With a learned potential, on slabs that it relaxed and DFT didn't, we obtain for Co2BeSi (Fm-3m) a weighted surface energy ⟨γ⟩ from the Wulff construction (slabs optimised with an ML potential, not with DFT) of 2.78 J m⁻², a fractional contribution of the dominant facet family to the Wulff surface area, using MLFF-relaxed rather than DFT-relaxed slabs of 82 %, an equilibrium crystal shape (ECS) flatness (slabs relaxed by ML potential, not DFT) of 1, an elongation of the equilibrium crystal shape from slabs relaxed with a machine-learned potential rather than DFT of 1 and an ECS sphericity from MLFF-relaxed slabs without DFT relaxation of 0.94. With a learned potential, on slabs that it relaxed and DFT didn't, we obtain for bismuth indate (BiInO3) (No. 87) a weighted surface energy ⟨γ⟩ from the Wulff construction (slabs optimised with an ML potential, not with DFT) of 0.50 J m⁻², a fractional contribution of the dominant facet family to the Wulff surface area, using MLFF-relaxed rather than DFT-relaxed slabs of 43 %, an equilibrium crystal shape (ECS) flatness (slabs relaxed by ML potential, not DFT) of 1, an elongation of the equilibrium crystal shape from slabs relaxed with a machine-learned potential rather than DFT of 1.08 and an ECS sphericity from MLFF-relaxed slabs without DFT relaxation of 0.92.